Simulation summary

rhombohedral Ba3CeMnS6 (R-3c, No. 167) | r2SCAN+rVV10 | magnetic moment 0.5 μB per atom
rhombohedral BTO (R3m, No. 160) | DFT (r2SCAN) | magnetic moment 0.0 μB per atom
Pd2NiAl (I4/mmm) | DFT (r2SCAN) | magnetic moment 0.0 μB per atom
monoclinic SiO2 (silica) (C2/m, No. 12) | r2SCAN+U+rVV10 | magnetic moment 0.0 μB per atom
cubic Ti2MoIn (Fm-3m, No. 225) | DFT (r2SCAN) | magnetic moment 0.0 μB per atom
monoclinic Ba7Ca2Mn3Cr2O20 (C2/m, No. 12) | r2SCAN+U | magnetic moment 0.0 μB per atom
orthorhombic Co3Pt5 (Cmmm, No. 65), in the ferromagnetic phase | DFT (LDA) | magnetic moment 0.9 μB per atom
cubic CoIn2 (Fm-3m, No. 225), lattice fixed to that of PdIn2 | hybrid DFT (HSE06) | magnetic moment 0.6 μB per atom
orthorhombic La3NiSn2 (Pnma, No. 62) | DFT (r2SCAN) | magnetic moment 0.2 μB per atom
perovskite MnVO3 | r2SCAN+U | magnetic moment 0.0 μB per atom
trigonal MgF2 (magnesium fluoride) (P-3m1, No. 164) | hybrid DFT (HSE06) | magnetic moment 0.0 μB per atom
rhombohedral K4NiAs2 (R-3m, No. 166) | r2SCAN+rVV10 | magnetic moment 0.0 μB per atom
RbAgSnBi2 (Pmc21) | DFT (r2SCAN) | magnetic moment 0.0 μB per atom
Na2CaNpBr8 (P2/m) | r2SCAN+rVV10 | magnetic moment 0.2 μB per atom
tetragonal Ni4Cu3 (I4/mmm, No. 139), +1.5% equibiaxial strain in (001), other strain components zero | DFT-PBEsol | magnetic moment 0.2 μB per atom
tetragonal MnCo2Pd (P4mm, No. 99) | hybrid DFT (HSE06) | magnetic moment 2.1 μB per atom
Ba4CaCu2Fe4F28 (C2) | r2SCAN+U | magnetic moment 0.0 μB per atom
In3GaN4 (Pmn21) | r2SCAN+rVV10 | magnetic moment 0.0 μB per atom
trigonal PuCuZnP2 (P3m1, No. 156) | DFT (r2SCAN) | magnetic moment 0.0 μB per atom
LiAu5Si (P4/mmm) | DFT (r2SCAN) | magnetic moment 0.0 μB per atom
Y2Te7 (Cmcm) | rev-vdW-DF2 | magnetic moment 0.0 μB per atom
monoclinic Na3Mn2Te4 (C2/c, No. 15) | r2SCAN+rVV10 | magnetic moment 0.0 μB per atom
orthorhombic Cs2Ir2PtGe3 (Cmcm, No. 63) | DFT-PBEsol | magnetic moment 0.0 μB per atom
trigonal KMnBiCl6 (P312, No. 149), in the ferromagnetic phase | BEEF-vdW | magnetic moment 0.6 μB per atom
GdOH (P4/nmm) | DFT (LDA) | magnetic moment 2.3 μB per atom
monoclinic Cs2AcUS4 (P2/m, No. 10) | r2SCAN+rVV10 | magnetic moment 0.4 μB per atom
orthorhombic Ru2Ni3Pt5Pd2 (Imm2, No. 44) | HSE12 | magnetic moment 0.8 μB per atom
rhombohedral GaCr3O6 (R3, No. 146) | hybrid DFT (HSE06) | magnetic moment 0.3 μB per atom
NiMn5(PO4)6 (R3) | r2SCAN+U | magnetic moment 0.3 μB per atom
orthorhombic Ac3AsSe2 (Immm, No. 71) | r2SCAN+rVV10 | magnetic moment 0.0 μB per atom
orthorhombic Ru6Cd5P (Immm, No. 71) | HISS | magnetic moment 0.6 μB per atom
trigonal Mo2Sn2PtS10 (P-3m1, No. 164) | rev-vdW-DF2 | magnetic moment 0.0 μB per atom